Computed values

Calculations on HgGaSbS (space group R3m) with DFT (PBEsol) yield a unit cell volume (hexagonal axes, Z = 3) of 324.4 Å³ and a volume per atom of 27.04 Å³.

Calculations on Al3GaP4S12Se4 (space group P1) with DFT (PBEsol) yield a unit cell volume of 548.6 Å³, a number of formula units Z of 1 and a volume per atom of 22.86 Å³.

With PET-MAD-S 1.6 (machine-learned potential), we obtain for Ta5NbCd3Ag (space group Amm2) a unit cell volume (Z = 2) of 371.7 Å³.

With DFT (r2SCAN), we obtain for SrMnZnGe2 (space group I-4m2) a unit cell volume (10 atoms) of 202.3 Å³.

Calculations on In2Ga2Te3S (space group Cmmm) with PET-OMAD-S (machine-learned potential) yield a unit cell volume of 870.0 Å³ and a number of formula units Z of 4.

Calculations on LiTaO3 (space group P-1) with DFT (r2SCAN) yield a unit cell volume of 122.5 Å³ and a number of formula units Z of 2.

Calculations on GdHf2SiC (space group Cmcm) with PBE+U yield a unit cell volume (20 atoms) of 391.6 Å³.

Calculations on ScPd2Zn3 (space group P4mm) with hybrid DFT (HSE06) yield a unit cell volume of 94.23 Å³ and a number of formula units Z of 1.

With DFT (PBEsol), we obtain for Ba2ScSnO6 (space group Fm-3m) a unit cell volume of 566.7 Å³, a number of formula units Z of 4 and a volume per atom of 14.17 Å³.

With DFT (PBE), we obtain for BaCa2Te3 (space group Cmcm) a unit cell volume (Z = 4) of 895.2 Å³.

Calculations on La2Rh2Ag (space group P2/m) with DFT (PBEsol) yield a unit cell volume (Z = 1) of 113.8 Å³.

Calculations on LaPd2As2 (space group Fmmm) with DFT-LDA yield a unit cell volume of 373.4 Å³ and a number of atoms in the cell of 20.

With DFT (r2SCAN), we obtain for Fe2CuAl3 (space group P4/mmm) a unit cell volume of 71.50 Å³, a number of formula units Z of 1 and a volume per atom of 11.92 Å³.

With DFT (r2SCAN), we obtain for Pa2MnSi4 (space group Amm2) a unit cell volume of 253.8 Å³ and a number of formula units Z of 2.

With hybrid DFT (HSE06), we obtain for Ba3Be3AsP2H3 (space group R3) a unit cell volume (hexagonal axes, 36 atoms) of 630.1 Å³.

Calculations on K2Na2Mg3H10 (space group I4/mmm) with DFT (r2SCAN) yield a unit cell volume of 435.5 Å³ and a number of formula units Z of 2.

Calculations on FeCo3 (space group P4/mmm) with DFT (r2SCAN) yield a unit cell volume (Z = 2) of 89.52 Å³.

With DFT (r2SCAN), we obtain for Sr2GeS4 (space group P21/m) a unit cell volume of 355.3 Å³ and a number of atoms in the cell of 14.

With PET-OMATPES (a learned potential that was trained on r²SCAN), at its own relaxed structure and not DFT's, we obtain for C15 HfCo2 (space group Fd-3m) a unit cell volume of 326.2 Å³ and a number of formula units Z of 8.

Calculations on NaGaPH (space group P63mc) with DFT (r2SCAN) yield a unit cell volume of 136.2 Å³ and a number of formula units Z of 2.

Calculations on Cu2Al7 (space group P-31m) with MS-B86bl yield a unit cell volume of 136.4 Å³, a number of formula units Z of 1 and a volume per atom of 15.16 Å³.

With SOGGA, we obtain for LaYbSe2S (space group Cmc21) a unit cell volume (Z = 4) of 492.0 Å³.

Calculations on Cd6SSe4Te (space group C2) with DFT (PBEsol) yield a unit cell volume (24 atoms) of 682.4 Å³.

With DFT (PBEsol), we obtain for WC-type NbN a unit cell volume (2 atoms) of 21.31 Å³.

With DFT (PBEsol), we obtain for BaIr2Sn2 (space group I4/mmm) a unit cell volume (Z = 2) of 232.6 Å³ and a volume per atom of 23.26 Å³.

With vdW-DF3-opt2, we obtain for Ca2PdO4 (space group Cmmm) a unit cell volume (Z = 2) of 200.3 Å³.

With r²SCAN+rVV10, we obtain for LiCd2SbI2 (space group I-4m2) a unit cell volume of 421.9 Å³ and a number of atoms in the cell of 12.

Calculations on Mg3SeTe2 (space group Imm2) with DFT (r2SCAN) yield a unit cell volume (12 atoms) of 372.0 Å³ and a volume per atom of 31.00 Å³.

With DFT (r2SCAN), we obtain for YPb3 (space group Pm-3m) a unit cell volume (4 atoms) of 114.9 Å³ and a volume per atom of 28.73 Å³.

With r²SCAN-L, we obtain for AlB (space group R-3m) a unit cell volume (hexagonal axes, Z = 6) of 125.6 Å³ and a volume per atom of 10.47 Å³.

With DFT (r2SCAN), we obtain for BaCdS2 (space group Pnma) a unit cell volume of 437.0 Å³ and a number of formula units Z of 4.

Calculations on Mg2Cd2S3Se (space group P3m1) with SevenNet-l3i5 (machine-learned potential) yield a unit cell volume of 204.3 Å³ and a number of formula units Z of 1.